With r²SCAN + spin-orbit coupling, we obtain for holes in SrCd2As2 (space group P-3m1) (remark: The undoped crystal's own electrons and holes change the coefficient by 10 μV/K or more up to 10¹⁸ per cm³ at 900 K, and the second set's often at heavier doping and lower temperature too. Those values hang on the gap, and on giving electrons and holes the same relaxation time. r2SCAN usually makes a gap too narrow. HSE06 gives these bands a gap of 0.84 eV) a 300 K Seebeck coefficient when doped to 1e+18 carriers per cubic centimeter of 359 μV K⁻¹, a 300 K Seebeck coefficient when doped to 1e+19 carriers per cubic centimeter of 201 μV K⁻¹, a 300 K Seebeck coefficient when doped to 1e+20 carriers per cubic centimeter of 98 μV K⁻¹ and a 300 K Seebeck coefficient when doped to 1e+21 carriers per cubic centimeter of 35 μV K⁻¹.
Calculations on holes in SrMg2WN4 (space group Pmn2_1) with HSE06 + spin-orbit coupling yield a 300 K Seebeck coefficient when doped to 1e+18 carriers per cubic centimeter of 680 μV K⁻¹, a 300 K Seebeck coefficient when doped to 1e+19 carriers per cubic centimeter of 482 μV K⁻¹, a 300 K Seebeck coefficient when doped to 1e+20 carriers per cubic centimeter of 291 μV K⁻¹ and a 300 K Seebeck coefficient when doped to 1e+21 carriers per cubic centimeter of 137 μV K⁻¹.
With r²SCAN + spin-orbit coupling, we obtain for electrons in CsAgCl3 (space group I4/mmm) (remark: The undoped crystal's own electrons and holes change the coefficient by 10 μV/K or more up to 10²¹ per cm³ at 300 K, up to 10²¹ at 600 K and up to 10²¹ at 900 K, and the second set's often at heavier doping and lower temperature too. Those values hang on the overlap, and on giving electrons and holes the same relaxation time. r2SCAN can close a real gap. HSE06 gives these bands no gap) a 300 K Seebeck coefficient when doped to 1e+18 carriers per cubic centimeter of -9 μV K⁻¹, a 300 K Seebeck coefficient when doped to 1e+19 carriers per cubic centimeter of -9 μV K⁻¹, a 300 K Seebeck coefficient when doped to 1e+20 carriers per cubic centimeter of -9 μV K⁻¹ and a 300 K Seebeck coefficient when doped to 1e+21 carriers per cubic centimeter of -12 μV K⁻¹.
Calculations on holes in LaAg3Se3 (space group R-3) with r²SCAN + spin-orbit coupling yield a 300 K Seebeck coefficient when doped to 1e+18 carriers per cubic centimeter of 427 μV K⁻¹, a 300 K Seebeck coefficient when doped to 1e+19 carriers per cubic centimeter of 242 μV K⁻¹, a 300 K Seebeck coefficient when doped to 1e+20 carriers per cubic centimeter of 124 μV K⁻¹ and a 300 K Seebeck coefficient when doped to 1e+21 carriers per cubic centimeter of 69 μV K⁻¹.
With HSE06 + spin-orbit coupling, we obtain for electrons in tellurantimony (antimony telluride) a 300 K Seebeck coefficient when doped to 1e+18 carriers per cubic centimeter of -181 μV K⁻¹, a 300 K Seebeck coefficient when doped to 1e+19 carriers per cubic centimeter of -104 μV K⁻¹ and a 300 K Seebeck coefficient when doped to 1e+20 carriers per cubic centimeter of -54 μV K⁻¹.
Calculations on electrons in ThCN (space group C2/m) with r²SCAN + spin-orbit coupling yield a 300 K Seebeck coefficient when doped to 1e+18 carriers per cubic centimeter of -674 μV K⁻¹, a 300 K Seebeck coefficient when doped to 1e+19 carriers per cubic centimeter of -475 μV K⁻¹, a 300 K Seebeck coefficient when doped to 1e+20 carriers per cubic centimeter of -277 μV K⁻¹ and a 300 K Seebeck coefficient when doped to 1e+21 carriers per cubic centimeter of -82 μV K⁻¹.
With HSE06 + spin-orbit coupling, we obtain for holes in B1 strontium telluride a 300 K Seebeck coefficient when doped to 1e+18 carriers per cubic centimeter of 457 μV K⁻¹, a 300 K Seebeck coefficient when doped to 1e+19 carriers per cubic centimeter of 263 μV K⁻¹, a 300 K Seebeck coefficient when doped to 1e+20 carriers per cubic centimeter of 99 μV K⁻¹ and a 300 K Seebeck coefficient when doped to 1e+21 carriers per cubic centimeter of 27 μV K⁻¹.
With r²SCAN + spin-orbit coupling, we obtain for holes in ceria (CeO2) (space group Fm-3m) a 300 K Seebeck coefficient when doped to 1e+18 carriers per cubic centimeter of 762 μV K⁻¹, a 300 K Seebeck coefficient when doped to 1e+19 carriers per cubic centimeter of 564 μV K⁻¹, a 300 K Seebeck coefficient when doped to 1e+20 carriers per cubic centimeter of 367 μV K⁻¹ and a 300 K Seebeck coefficient when doped to 1e+21 carriers per cubic centimeter of 180 μV K⁻¹.
With r²SCAN + spin-orbit coupling, we obtain for holes in Ba2SrCaSb2O (space group Immm) (remark: The undoped crystal's own electrons and holes change the coefficient by 10 μV/K or more up to 10¹⁹ per cm³ at 900 K, and the second set's often at heavier doping and lower temperature too. Those values hang on the gap, and on giving electrons and holes the same relaxation time. r2SCAN usually makes a gap too narrow. HSE06 gives these bands a gap of 0.76 eV) a 300 K Seebeck coefficient when doped to 1e+18 carriers per cubic centimeter of 378 μV K⁻¹, a 300 K Seebeck coefficient when doped to 1e+19 carriers per cubic centimeter of 194 μV K⁻¹, a 300 K Seebeck coefficient when doped to 1e+20 carriers per cubic centimeter of 60 μV K⁻¹ and a 300 K Seebeck coefficient when doped to 1e+21 carriers per cubic centimeter of 21 μV K⁻¹.
With HSE, we obtain for holes in monoclinic terbium oxyhydroxide a 300 K Seebeck coefficient when doped to 1e+18 carriers per cubic centimeter of 593 μV K⁻¹, a 300 K Seebeck coefficient when doped to 1e+19 carriers per cubic centimeter of 395 μV K⁻¹, a 300 K Seebeck coefficient when doped to 1e+20 carriers per cubic centimeter of 206 μV K⁻¹ and a 300 K Seebeck coefficient when doped to 1e+21 carriers per cubic centimeter of 58 μV K⁻¹.
Calculations on holes in antiperovskite Ba3SnO (space group Pm-3m) with r²SCAN + spin-orbit coupling (remark: The undoped crystal's own electrons and holes change the coefficient by 10 μV/K or more up to 10¹⁹ per cm³ at 300 K, up to 10²⁰ at 600 K and up to 10²⁰ at 900 K, and the second set's often at heavier doping and lower temperature too. Those values hang on the overlap, and on giving electrons and holes the same relaxation time. r2SCAN can close a real gap. HSE06 gives these bands a gap of 0.04 eV) yield a 300 K Seebeck coefficient when doped to 1e+18 carriers per cubic centimeter of 6 μV K⁻¹, a 300 K Seebeck coefficient when doped to 1e+19 carriers per cubic centimeter of 72 μV K⁻¹, a 300 K Seebeck coefficient when doped to 1e+20 carriers per cubic centimeter of 58 μV K⁻¹ and a 300 K Seebeck coefficient when doped to 1e+21 carriers per cubic centimeter of 39 μV K⁻¹.
With HSE06 + spin-orbit coupling, we obtain for holes in kermesite (antimony oxysulfide) (space group P-1) a 300 K Seebeck coefficient when doped to 1e+18 carriers per cubic centimeter of 563 μV K⁻¹, a 300 K Seebeck coefficient when doped to 1e+19 carriers per cubic centimeter of 365 μV K⁻¹, a 300 K Seebeck coefficient when doped to 1e+20 carriers per cubic centimeter of 170 μV K⁻¹ and a 300 K Seebeck coefficient when doped to 1e+21 carriers per cubic centimeter of 25 μV K⁻¹.
With HSE06 + spin-orbit coupling, we obtain for electrons in RhSbSe (space group P213) a 300 K Seebeck coefficient when doped to 1e+18 carriers per cubic centimeter of -640 μV K⁻¹, a 300 K Seebeck coefficient when doped to 1e+19 carriers per cubic centimeter of -442 μV K⁻¹, a 300 K Seebeck coefficient when doped to 1e+20 carriers per cubic centimeter of -249 μV K⁻¹ and a 300 K Seebeck coefficient when doped to 1e+21 carriers per cubic centimeter of -96 μV K⁻¹.
With r²SCAN + spin-orbit coupling, we obtain for holes in Ba2BiTaO6 (space group R-3) a 300 K Seebeck coefficient when doped to 1e+18 carriers per cubic centimeter of 491 μV K⁻¹, a 300 K Seebeck coefficient when doped to 1e+19 carriers per cubic centimeter of 298 μV K⁻¹, a 300 K Seebeck coefficient when doped to 1e+20 carriers per cubic centimeter of 130 μV K⁻¹ and a 300 K Seebeck coefficient when doped to 1e+21 carriers per cubic centimeter of 42 μV K⁻¹.
With HSE06 + spin-orbit coupling, we obtain for electrons in Ba9Ge4O (space group I4/m) a 300 K Seebeck coefficient when doped to 1e+18 carriers per cubic centimeter of -295 μV K⁻¹, a 300 K Seebeck coefficient when doped to 1e+19 carriers per cubic centimeter of -154 μV K⁻¹, a 300 K Seebeck coefficient when doped to 1e+20 carriers per cubic centimeter of -86 μV K⁻¹ and a 300 K Seebeck coefficient when doped to 1e+21 carriers per cubic centimeter of -28 μV K⁻¹.
Calculations on electrons in ZrRu3C (space group Pm-3m) with r²SCAN + spin-orbit coupling (remark: The undoped crystal's own electrons and holes change the coefficient by 10 μV/K or more up to 10²¹ per cm³ at 300 K, up to 10²¹ at 600 K and up to 10²¹ at 900 K, and the second set's often at heavier doping and lower temperature too. Those values, of which some even have their sign reversed, hang on the overlap, and on giving electrons and holes the same relaxation time. r2SCAN can close a real gap. HSE06 gives these bands no gap) yield a 300 K Seebeck coefficient when doped to 1e+18 carriers per cubic centimeter of 0 μV K⁻¹, a 300 K Seebeck coefficient when doped to 1e+19 carriers per cubic centimeter of 0 μV K⁻¹, a 300 K Seebeck coefficient when doped to 1e+20 carriers per cubic centimeter of 0 μV K⁻¹ and a 300 K Seebeck coefficient when doped to 1e+21 carriers per cubic centimeter of 0 μV K⁻¹.
With r²SCAN + spin-orbit coupling, we obtain for holes in BaZn2Si2O7 (space group Cmcm) a 300 K Seebeck coefficient when doped to 1e+18 carriers per cubic centimeter of 643 μV K⁻¹, a 300 K Seebeck coefficient when doped to 1e+19 carriers per cubic centimeter of 445 μV K⁻¹, a 300 K Seebeck coefficient when doped to 1e+20 carriers per cubic centimeter of 250 μV K⁻¹ and a 300 K Seebeck coefficient when doped to 1e+21 carriers per cubic centimeter of 80 μV K⁻¹.
With r²SCAN + spin-orbit coupling, we obtain for holes in Mg3ZnO4 (space group P4/mmm) a 300 K Seebeck coefficient when doped to 1e+18 carriers per cubic centimeter of 608 μV K⁻¹, a 300 K Seebeck coefficient when doped to 1e+19 carriers per cubic centimeter of 410 μV K⁻¹, a 300 K Seebeck coefficient when doped to 1e+20 carriers per cubic centimeter of 212 μV K⁻¹ and a 300 K Seebeck coefficient when doped to 1e+21 carriers per cubic centimeter of 44 μV K⁻¹.
Calculations on electrons in V2O5 (vanadium pentoxide) (space group P2_1/c) with r²SCAN + spin-orbit coupling yield a 300 K Seebeck coefficient when doped to 1e+18 carriers per cubic centimeter of -536 μV K⁻¹, a 300 K Seebeck coefficient when doped to 1e+19 carriers per cubic centimeter of -341 μV K⁻¹, a 300 K Seebeck coefficient when doped to 1e+20 carriers per cubic centimeter of -171 μV K⁻¹ and a 300 K Seebeck coefficient when doped to 1e+21 carriers per cubic centimeter of -76 μV K⁻¹.
With HSE06 + spin-orbit coupling, we obtain for holes in normal spinel magnesium orthostannate (space group Fd-3m) a 300 K Seebeck coefficient when doped to 1e+18 carriers per cubic centimeter of 724 μV K⁻¹, a 300 K Seebeck coefficient when doped to 1e+19 carriers per cubic centimeter of 526 μV K⁻¹, a 300 K Seebeck coefficient when doped to 1e+20 carriers per cubic centimeter of 330 μV K⁻¹ and a 300 K Seebeck coefficient when doped to 1e+21 carriers per cubic centimeter of 149 μV K⁻¹.
Calculations on holes in CaAu2SnSe4 (space group I222) with HSE06 + spin-orbit coupling yield a 300 K Seebeck coefficient when doped to 1e+18 carriers per cubic centimeter of 464 μV K⁻¹, a 300 K Seebeck coefficient when doped to 1e+19 carriers per cubic centimeter of 269 μV K⁻¹, a 300 K Seebeck coefficient when doped to 1e+20 carriers per cubic centimeter of 99 μV K⁻¹ and a 300 K Seebeck coefficient when doped to 1e+21 carriers per cubic centimeter of 23 μV K⁻¹.
With r²SCAN + spin-orbit coupling, we obtain for electrons in KZn(BH4)Cl2 (space group P2_1/m) a 300 K Seebeck coefficient when doped to 1e+18 carriers per cubic centimeter of -435 μV K⁻¹, a 300 K Seebeck coefficient when doped to 1e+19 carriers per cubic centimeter of -242 μV K⁻¹ and a 300 K Seebeck coefficient when doped to 1e+21 carriers per cubic centimeter of -29 μV K⁻¹.
With r²SCAN + spin-orbit coupling, we obtain for electrons in Al6Ge5 (space group R-3c) (remark: The undoped crystal's own electrons and holes change the coefficient by 10 μV/K or more up to 10¹⁸ per cm³ at 600 K and up to 10¹⁹ at 900 K, and the second set's often at heavier doping and lower temperature too. Those values hang on the gap, and on giving electrons and holes the same relaxation time. r2SCAN usually makes a gap too narrow. HSE06 gives these bands a gap of 0.78 eV) a 300 K Seebeck coefficient when doped to 1e+18 carriers per cubic centimeter of -546 μV K⁻¹, a 300 K Seebeck coefficient when doped to 1e+19 carriers per cubic centimeter of -350 μV K⁻¹, a 300 K Seebeck coefficient when doped to 1e+20 carriers per cubic centimeter of -174 μV K⁻¹ and a 300 K Seebeck coefficient when doped to 1e+21 carriers per cubic centimeter of -53 μV K⁻¹.
With r²SCAN + spin-orbit coupling, we obtain for holes in CaCrO4 (space group I41/amd) a 300 K Seebeck coefficient when doped to 1e+18 carriers per cubic centimeter of 725 μV K⁻¹, a 300 K Seebeck coefficient when doped to 1e+19 carriers per cubic centimeter of 527 μV K⁻¹, a 300 K Seebeck coefficient when doped to 1e+20 carriers per cubic centimeter of 331 μV K⁻¹ and a 300 K Seebeck coefficient when doped to 1e+21 carriers per cubic centimeter of 155 μV K⁻¹.